DFT results

compound; symmetry; functional; width of the hyperbolic energy window [eV]; chroma in the L*a*b* color space; L*; a* value; CIELAB yellow-blue coordinate b*; minimum plasma energy over polarizations [eV]
Pt2Ni3B2; C2/c; r²SCAN; 0.00; 7; 79; 1; 7; 2.95